Simulation summary

With PET-OMat-S (machine-learned potential), we obtain for SnGe3Se4 (Cmmm) a unit cell volume of 383.6 Å³ and a number of atoms in the cell of 16.

Calculations on GaLa₂SbO₇ (Imma) with DFT (r2SCAN) yield a unit cell volume of 585.6 Å³ and a number of formula units Z of 4.

With DFT (r2SCAN), we obtain for GaIn₃Au₄Sr₂ (P-4m2) a unit cell volume of 242.5 Å³ and a number of formula units Z of 1.

Calculations on Sn₃Si₃N₈ (C2) with DFT (PBEsol) yield a unit cell volume of 338.1 Å³ and a number of atoms in the cell of 28.

Calculations on BiCs₂OF₅ (I4mm) with PBE0 yield a unit cell volume (Z = 2) of 431.3 Å³.

With DFT (r2SCAN), we obtain for L21 AlCo₂Cr a conventional cell volume of 181.8 Å³ and a number of formula units Z of 4.

With r2SCAN+rVV10, we obtain for Ta₃N₄ (I4/mmm) a cell volume V of 155.1 Å³, a number of atoms in the cell of 14 and a volume per atom of 11.08 Å³.

With PBE+U, we obtain for AgNiPdEu₃ (P2₁/m) a conventional cell volume of 323.3 Å³ and a number of atoms in the cell of 12.

With DFT (r2SCAN), we obtain for CuO (P42/mmc) a volume of the unit cell of 42.94 Å³, a number of atoms in the cell of 4 and a volume per atom of 10.73 Å³.

With r2SCAN+rVV10, we obtain for thallous iodate (TlIO₃) (R3m) a cell volume V (hexagonal axes) of 266.7 Å³, a number of atoms in the cell of 15 and a volume per atom of 17.78 Å³.

Calculations on Pb₇Ca₂F₁₈ (P4₂/mnm) with DFT (r2SCAN) yield a conventional cell volume of 885.6 Å³ and a number of formula units Z of 2.

Calculations on Tm3B5O12 (Pmna) with DFT (r2SCAN) yield a cell volume V of 723.2 Å³ and a number of formula units Z of 4.

With r2SCAN+rVV10, we obtain for Ba5Ta4O15 (P-3m1) a unit cell volume of 340.8 Å³ and a number of atoms in the cell of 24.

Calculations on SnGaRh₂Ta₈ (P422) with r2SCAN+rVV10 yield a unit-cell volume (Z = 1) of 208.9 Å³.

Calculations on Ge (P63/mmc) with PET-OMat-S (machine-learned potential) yield a cell volume of 77.54 Å³ and a number of atoms in the cell of 4.

With DFT (PBEsol), we obtain for RhSc₂Y (Pnma) a unit cell volume (Z = 4) of 357.9 Å³ and a volume per atom of 22.37 Å³.

Calculations on PdK₂Sb₂ (Cmcm) with DFT (r2SCAN) yield a conventional cell volume of 628.6 Å³, a number of formula units Z of 4 and a volume per atom of 31.43 Å³.

Calculations on MgCoRhSi (F-43m) with DFT (r2SCAN) yield a volume of the unit cell of 199.0 Å³ and a number of formula units Z of 4.

With SCAN, we obtain for YAgS₂ (R3m) a cell volume V (hexagonal axes, Z = 3) of 281.6 Å³ and a volume per atom of 23.47 Å³.

With MACE-MPA-0 (machine-learned potential), we obtain for Ruddlesden-Popper Ba2PbO4 (I4/mmm) a volume of the conventional unit cell (Z = 2) of 258.2 Å³.

With r2SCAN+D3(BJ)-ATM, we obtain for Ru₅Ta₂As (Pbam) a unit cell volume (Z = 2) of 231.3 Å³ and a volume per atom of 14.45 Å³.

Calculations on manganese(II) telluride (MnTe) (P6₃/mmc) with MACE-MPA-0 (machine-learned potential) yield a unit cell volume of 95.68 Å³, a number of atoms in the cell of 4 and a volume per atom of 23.92 Å³.

Calculations on Cu₃AsSe₃S (R3m) with PET-MAD-S 1.6 (machine-learned potential) yield a volume of the conventional unit cell (hexagonal axes) of 494.2 Å³ and a number of formula units Z of 3.

Calculations on V6PtIn (Pm-3) with DFT (PBEsol) yield a cell volume (8 atoms) of 112.4 Å³.